Calculated properties

1. rutile SnO2 [P42/mnm]: PW91 unit-cell volume 75.53 Å³, number of formula units Z 2
2. Hf3NbCo2 [P4/mmm]: SevenNet-0 (machine-learned potential) (remark: doubtful: it relaxed to a cell whose proportions differ from the given one's by over 8%) unit cell volume 103.4 Å³, number of formula units Z 1
3. InTaO3 [R3m]: r2SCANh conventional cell volume (hexagonal axes, Z = 3) 199.3 Å³, volume per atom 13.29 Å³
4. MgTiCu4 [F-43m]: PBEsol volume of the unit cell (Z = 4) 323.2 Å³, volume per atom 13.47 Å³
5. La3AlGa4SnO14 [P3]: HSE06 cell volume V (23 atoms) 304.2 Å³, volume per atom 13.23 Å³
6. Ga5C3N [P63mc]: PET-OMat-S (machine-learned potential) unit cell volume 225.7 Å³, number of atoms in the cell 18, volume per atom 12.54 Å³
7. Cu3AsS4 [P-43m]: BEEF-vdW volume of the unit cell 154.0 Å³, number of formula units Z 1, volume per atom 19.25 Å³
8. CuSiSbS [R3m]: HSE06 unit cell volume (hexagonal axes) 265.7 Å³, number of formula units Z 3